| Crystal | Symmetry | System | Method | Remark | Result |
|---|---|---|---|---|---|
| monoclinic ZrSnO4 | P2/c | - | DFT (r2SCAN) | - | self-trapping energy of the electron polaron 0.28 eV; energy of the self-trapped electron level below the conduction band edge 1.45 eV; self-trapping energy EST of an electron polaron on a metal or metalloid atom 0.28 eV |
| rhombohedral FrMnF3 | R-3m | - | r2SCAN+U | - | absolute value of the spin moment μS at the Mn site (SOC included) 4.25 Bohr magnetons |
| monoclinic KOsOBr4 | C2/m | ultrathin sheet, 2-layer | r2SCAN+D3(BJ) | doubtful | cleaving energy 0.27 J m⁻² |
| Co3Ni | P-6m2 | -0.5% biaxial strain in the (0001) plane | WC | - | density of states within about 0.2 eV of the Fermi energy 0.972 states/eV per atom; mean magnitude of the group velocity on the Fermi surface 3.017 10⁵ m/s; spin polarization near the Fermi level -68.45 %; highest spin magnetic moment among all atomic sites 1.678 Bohr magnetons |
| monoclinic Zn2Si2SbAs3 | C2 | point defect H_i | hybrid DFT (HSE06) | - | E(+/-) - E_VBM 0.67 eV; E_CBM - E(+/-) 0.71 eV |
| tetragonal ZnSnP2 | P-4m2 | - | DFT (r2SCAN) | - | Zn–P nearest-neighbor distance 2.38 angstrom; Sn–P nearest-neighbor distance 2.52 angstrom |
| rhombohedral Ti3Te2Se | R32 | - | DFT (r2SCAN) | - | ρ_calc 6.629 g/cm³; mean distance to the closest neighbouring atom 2.713 angstrom; a 6.229 angstrom; lattice parameter c 10.69 angstrom; mean bond length at the Ti site for 6-fold coordination 2.737 angstrom |
| rhombohedral InGa2Al4N7 | R3m | - | DFT (r2SCAN) | - | electron effective mass m* 0.31 m₀ |